DFT results

r²SCAN gives perovskite YGaO3 (space group Pnma) a hole Fröhlich mass of 3.1 mₑ and a Frohlich mass (electron) of 0.48 mₑ.
r²SCAN gives RuTe₂ (space group Pa3̄, no. 205) a hole Fröhlich mass of 0.99 mₑ and a Frohlich mass (electron) of 0.27 mₑ.
r²SCAN gives HfTi3O8 (space group P-1) a hole Fröhlich mass of 2.9 mₑ and a Frohlich mass (electron) of 12 mₑ.